First-principles data

When Ba2AuIn4Sn3 (P-4m2) is calculated with r²SCAN, the distance to the convex hull is 64 meV atom⁻¹, the energy of cohesion is 3.17 eV per atom, the DOS at E$_{F}$ is 0.35 per eV per atom, the bare Sommerfeld coefficient is 8.3 mJ/(mol K²), the volumetric mass density is 7.06 g cm⁻³ and the SOC-corrected formation energy is -0.486 eV per atom.
When yttrium hypocarbide (Y$_{2}$C) (Fd$\bar{3}$m, cubic) is calculated with r²SCAN, the distance to the convex hull is 17 meV atom⁻¹, the energy of cohesion is 5.69 eV per atom, the DOS at E$_{F}$ is 0.61 per eV per atom, the bare Sommerfeld coefficient is 4.32 mJ/(mol K²) and the volumetric mass density is 4.56 g cm⁻³.
We ran r²SCAN on CuSnP$_{2}$ (I$\bar{4}$2d, tetragonal) and found that its distance to the convex hull is 85 meV atom⁻¹, its energy of cohesion is 3.53 eV per atom, its DOS at E$_{F}$ is 0.55 per eV per atom, its bare Sommerfeld coefficient is 5.16 mJ/(mol K²), its volumetric mass density is 4.82 g cm⁻³ and its SOC-corrected formation energy is -0.051 eV per atom.
When Sn4SbP2 (R-3m) is calculated with r²SCAN+rVV10, the distance to the convex hull is 49 meV atom⁻¹, the energy of cohesion is 3.39 eV per atom, the DOS at E$_{F}$ is 0.26 per eV per atom, the bare Sommerfeld coefficient is 4.27 mJ/(mol K²), the volumetric mass density is 6.27 g cm⁻³ and the SOC-corrected formation energy is 0.013 eV per atom.
When Ti$_{2}$ZnC (R$\bar{3}$m, rhombohedral) is calculated with r²SCAN, the distance to the convex hull is 35 meV atom⁻¹, the energy of cohesion is 5.26 eV per atom, the DOS at E$_{F}$ is 0.54 per eV per atom, the bare Sommerfeld coefficient is 5.12 mJ/(mol K²) and the volumetric mass density is 5.31 g cm⁻³.
When Mg$_{3}$Au$_{6}$In (P2$_{1}$/m, monoclinic) is calculated with r²SCAN, the distance to the convex hull is 25 meV atom⁻¹, the energy of cohesion is 3.25 eV per atom, the DOS at E$_{F}$ is 0.25 per eV per atom, the bare Sommerfeld coefficient is 6.0 mJ/(mol K²), the volumetric mass density is 12.67 g cm⁻³ and the SOC-corrected formation energy is -0.445 eV per atom.
When Y$_{3}$CuS$_{2}$ (Immm, orthorhombic) is calculated with r²SCAN, the distance to the convex hull is 62 meV atom⁻¹, the energy of cohesion is 5.25 eV per atom, the DOS at E$_{F}$ is 0.70 per eV per atom, the bare Sommerfeld coefficient is 9.90 mJ/(mol K²) and the volumetric mass density is 4.99 g cm⁻³.
When Ca$_{3}$Ag$_{2}$Zn (Cmmm, orthorhombic) is calculated with r²SCAN, the distance to the convex hull is 40 meV atom⁻¹, the energy of cohesion is 2.50 eV per atom, the DOS at E$_{F}$ is 0.75 per eV per atom, the bare Sommerfeld coefficient is 10.56 mJ/(mol K²) and the volumetric mass density is 4.48 g cm⁻³.
We ran r²SCAN on SrCu$_{4}$P$_{2}$ (P4$_{2}$/mnm, tetragonal) and found that its distance to the convex hull is 34 meV atom⁻¹, its energy of cohesion is 3.89 eV per atom, its DOS at E$_{F}$ is 0.19 per eV per atom, its bare Sommerfeld coefficient is 3.08 mJ/(mol K²) and its volumetric mass density is 6.38 g cm⁻³.
We ran r²SCAN on LaPdGaAl2 (Imm2) and found that its distance to the convex hull is 66 meV atom⁻¹, its energy of cohesion is 4.36 eV per atom, its DOS at E$_{F}$ is 0.44 per eV per atom, its bare Sommerfeld coefficient is 5.25 mJ/(mol K²) and its volumetric mass density is 6.04 g cm⁻³.
When BaIrSn (P21/c) is calculated with r²SCAN, the distance to the convex hull is 30 meV atom⁻¹, the energy of cohesion is 4.70 eV per atom, the DOS at E$_{F}$ is 0.50 per eV per atom, the bare Sommerfeld coefficient is 3.51 mJ/(mol K²), the volumetric mass density is 8.36 g cm⁻³ and the SOC-corrected formation energy is -0.541 eV per atom.
We ran r²SCAN on LaSc$_{2}$Fe (P4/mmm, tetragonal) and found that its distance to the convex hull is 141 meV atom⁻¹, its energy of cohesion is 4.08 eV per atom, its DOS at E$_{F}$ is 1.29 per eV per atom, its bare Sommerfeld coefficient is 12.12 mJ/(mol K²) and its volumetric mass density is 5.00 g cm⁻³.
We ran r²SCAN on Fe3Ni (P4/mmm) and found that its distance to the convex hull is 27 meV atom⁻¹, its energy of cohesion is 4.70 eV per atom, its DOS at E$_{F}$ is 0.78 per eV per atom, its bare Sommerfeld coefficient is 7.32 mJ/(mol K²) and its volumetric mass density is 8.10 g cm⁻³.
We ran r²SCAN+rVV10 on La4BiPTe2 (P2/m) and found that its distance to the convex hull is 32 meV atom⁻¹, its energy of cohesion is 5.23 eV per atom, its DOS at E$_{F}$ is 0.47 per eV per atom, its bare Sommerfeld coefficient is 8.88 mJ/(mol K²), its volumetric mass density is 6.63 g cm⁻³ and its SOC-corrected formation energy is -1.718 eV per atom.
When ordered Sr$_{1.5}$Ca$_{0.5}$Zn (P4/mmm, tetragonal) is calculated with r²SCAN, the distance to the convex hull is 45 meV atom⁻¹, the energy of cohesion is 1.85 eV per atom, the DOS at E$_{F}$ is 0.84 per eV per atom, the bare Sommerfeld coefficient is 5.97 mJ/(mol K²) and the volumetric mass density is 3.37 g cm⁻³.
We ran r²SCAN on SrCu2ZnGa (Imm2) and found that its distance to the convex hull is 92 meV atom⁻¹, its energy of cohesion is 2.97 eV per atom, its DOS at E$_{F}$ is 0.40 per eV per atom, its bare Sommerfeld coefficient is 4.70 mJ/(mol K²) and its volumetric mass density is 6.19 g cm⁻³.